Simulation summary

Ga4AlAsSb4 (Cm) by PBEsol => mixing energy relative to Ga5AsSb4 and Al5AsSb4 in the Cm structure 8.140 meV per atom